Computed values

DFT (r2SCAN) predicts that galena (lead(II) sulfide) has a conventional cell volume of 212.5 Å³ and a number of formula units Z of 4.
MACE-MPA-0 (machine-learned potential) predicts that La2Co2Pb3GeSi2 [C2] has a unit cell volume (Z = 2) of 450.1 Å³.